Computed values

At the r²SCAN+rVV10 level, orthorhombic Zn2Cd3TeSe4 in Imm2 shows a total magnetic moment of 0.00 μB/formula unit. According to r²SCAN, hexagonal Ba2AgPF2 in P6_3/mmc has a total magnetic moment per formula unit of 0.00 μB. At the r²SCAN level, tetragonal MgCa3Li8F16 in P4mm shows a net magnetic moment per f.u. of 0.00 μ_B. At the r²SCAN level, orthorhombic AlZn3AsS3 in Pmn2_1 shows a total magnetic moment per formula unit of 0.00 μB. At the r²SCAN+rVV10 level, hexagonal AuSrAs in P6_3/mmc shows a total spin moment of 0.00 μB per formula unit. According to r²SCAN, tetragonal Ag8Cu in I4/mmm has a net magnetic moment per f.u. of 0.00 μ_B. At the r²SCAN+rVV10 level, monoclinic RhAgP2Se6 in P2/c shows a magnetic moment of 0.00 μB/formula unit. At the WC level, cubic CrNb3C4 in Pm-3m (remark: another spin order may be lower) shows a magnetic moment of 2.09 μB per formula unit. At the HSE level, BaGe3O7 in P21 shows a total spin moment of 0.00 μB per formula unit. According to GGA-PBE, rock-salt TlI has a total spin moment per formula unit of 0.00 μB. At the GGA-PBE level, orthorhombic Ni4Ca4Ge3 in Cmcm shows a magnetic moment of 0.00 μB/formula unit. At the r²SCAN level, monoclinic Sn3ZrO8 in P2/m shows a total magnetization of 0.00 μB per formula unit. According to r²SCAN+rVV10, monoclinic PaCeLi2Te4 in P2/m has a total magnetization of 0.01 μB per formula unit. According to r²SCAN, rhombohedral PtMnTi2Sb2 in R3m (remark: the magnetic order is undecided) has a net magnetic moment per f.u. of 1.00 μ_B. According to r²SCAN, tetragonal Pt5YP in P4/mmm has a magnetic moment per formula unit of 0.00 μB. At the r²SCAN level, tetragonal In2HgGeN4 in I-42m shows a total magnetic moment per formula unit of 0.00 μB. At the GGA-PBEsol level, tetragonal Al2CuCo2 in I4/mmm (remark: another spin order may be lower) shows a total magnetic moment of 2.40 μB per formula unit. At the r²SCAN+rVV10 level, tetragonal HoLiS2 in P-42_1m (remark: 4f moments left out) shows a net magnetic moment of 0.00 μB/formula unit. At the r²SCAN level, orthorhombic RbSeO2F in Pnma shows a net magnetic moment per f.u. of 0.00 μ_B. At the r²SCAN level, monoclinic MoFe2O4 in Cm shows a magnetic moment of 0.00 μB per formula unit. At the r²SCAN+rVV10 level, tetragonal Cs4PtN6 in I-42d shows a net magnetic moment per f.u. of 0.00 μ_B. At the r²SCAN+U level, cubic V2MnO7 in Pa-3 shows a net magnetic moment of 0.00 μB/formula unit. According to r²SCAN+U+rVV10, triclinic FeCl3F4 in P-1 has a total magnetic moment of 0.00 μB/formula unit. According to r²SCAN+U, trigonal Cr2NiPbO8 in P-3m1 has a magnetic moment per formula unit of 2.00 μB. According to GGA-PBEsol, cubic Mo2TaPa in Fm-3m has a magnetic moment of 0.00 μB/formula unit. According to GGA-PBEsol, monoclinic VMnAs2Br2 in Pm (remark: another spin order may be lower) has a total magnetic moment of 3.97 μB/formula unit. At the WC level, rhombohedral CuCo3Ca2 in R-3m (remark: another spin order may be lower) shows a magnetic moment of 3.46 μB/formula unit. According to r²SCAN, orthorhombic TiCs4SiAs4 in I222 has a total spin moment per formula unit of 0.00 μB. According to v2-sregTM, Mo4IrCoSi2 in P-4m2 (remark: another spin order may be lower) has a total spin moment per formula unit of 1.46 μB. At the rMGGAC level, WCr2PtC in P4/mmm shows a total spin moment of 0.00 μB/formula unit. At the GGA-PBE level, pyrophanite (MnTiO3) in R-3 (remark: other calculations of this phase find no net moment) shows a net moment of 5.0 μB/formula unit. According to r²SCAN+rVV10, trigonal Al2GaP3 in P3m1 has a magnetic moment of 0.00 μB per formula unit.